Calculated properties

With r2SCAN+rVV10, we obtain for tetragonal RbLiBeTe₂ in No. 119 an average QTAIM atomic volume of Rb of 28.4 Å³, an average QTAIM atomic volume of Li of 3.4 Å³, an average QTAIM atomic volume of Be of 3.9 Å³ and an average QTAIM atomic volume of Te of 49.5 Å³.
With r2SCAN meta-GGA, we obtain for tetragonal CoNiPt₄ in No. 123 an average QTAIM atomic volume of Co of 9.7 Å³, an average QTAIM atomic volume of Ni of 9.6 Å³ and an average QTAIM atomic volume of Pt of 16.1 Å³.
With r2SCAN+rVV10, we obtain for monoclinic ScGeTe₃ in No. 11 an average QTAIM atomic volume of Sc of 11.8 Å³, an average QTAIM atomic volume of Ge of 19.2 Å³ and an average QTAIM atomic volume of Te of 38.3 Å³.
With r2SCAN+U, we obtain for Co3U2O8 in Pnnm an average QTAIM atomic volume of Co of 9.3 Å³, an average QTAIM atomic volume of U of 15.7 Å³ and an average QTAIM atomic volume of O of 12.9 Å³.
With r2SCAN+U, we obtain for orthorhombic MnAsO₄ in No. 62 an average QTAIM atomic volume of Mn of 8.5 Å³, an average QTAIM atomic volume of As of 7.5 Å³ and an average QTAIM atomic volume of O of 14.8 Å³.
With r2SCAN+rVV10, we obtain for CdGa2Cl8 in C2/m an average QTAIM atomic volume of Cd of 16.1 Å³, an average QTAIM atomic volume of Ga of 10.9 Å³ and an average QTAIM atomic volume of Cl of 31.5 Å³.
Calculations on GdPdTl in P-62m with r2SCAN meta-GGA yield an average QTAIM atomic volume of Gd of 18.4 Å³, an average QTAIM atomic volume of Pd of 23.6 Å³ and an average QTAIM atomic volume of Tl of 25.9 Å³.
With r2SCAN+rVV10, we obtain for orthorhombic Ba₂ZnThTe₅ in No. 36 an average QTAIM atomic volume of Ba of 28.5 Å³, an average QTAIM atomic volume of Zn of 17.1 Å³, an average QTAIM atomic volume of Th of 23.9 Å³ and an average QTAIM atomic volume of Te of 45.0 Å³.
With r2SCAN+rVV10, we obtain for rhombohedral ordered FrBr₀.₃₇₅Cl₀.₆₂₅ in No. 166 an average QTAIM atomic volume of Fr of 45.6 Å³, an average QTAIM atomic volume of Br of 47.5 Å³ and an average QTAIM atomic volume of Cl of 40.1 Å³.
With r2SCAN meta-GGA, we obtain for BaAuGa11 in C2/m an average QTAIM atomic volume of Ba of 26.3 Å³, an average QTAIM atomic volume of Au of 22.9 Å³ and an average QTAIM atomic volume of Ga of 18.9 Å³.
With r2SCAN meta-GGA, we obtain for tetragonal Sr₂AuGa₄Al₃ in No. 115 an average QTAIM atomic volume of Sr of 19.2 Å³, an average QTAIM atomic volume of Au of 27.3 Å³, an average QTAIM atomic volume of Ga of 25.7 Å³ and an average QTAIM atomic volume of Al of 14.3 Å³.
With r2SCAN+rVV10, we obtain for rhombohedral AgTe₂Se in No. 160 an average QTAIM atomic volume of Ag of 19.4 Å³, an average QTAIM atomic volume of Te of 28.7 Å³ and an average QTAIM atomic volume of Se of 25.0 Å³.